First-principles data

Crystal; Space group; Functional; Result
InAl2Sb3; I-4m2; DFT-PBEsol; "unit-cell volume 371.9 Å³; number of formula units Z 2"
Hf2NbSe3Te3; #156; rev-vdW-DF2; "unit-cell volume 234.4 Å³; number of formula units Z 1"
indium monosulfide (InS); #225; DFT-r2SCAN; unit-cell volume (8 atoms) 178.2 Å³
V5Ge; P-62m; r²SCAN+rVV10; unit-cell volume (Z = 1) 80.64 Å³
Sc2S5; #2; r²SCAN+rVV10; "unit-cell volume 321.3 Å³; number of formula units Z 2; volume per atom 22.95 Å³"
In4Al2N3As3; #156; DFT-r2SCAN; unit-cell volume (12 atoms) 235.9 Å³
Y3Sc4N7; C2/m; DFT-PBEsol; unit-cell volume (Z = 2) 350.9 Å³
Ta2Ir5RuSi4; #139; HISS; "unit-cell volume 323.6 Å³; number of formula units Z 2; volume per atom 13.48 Å³"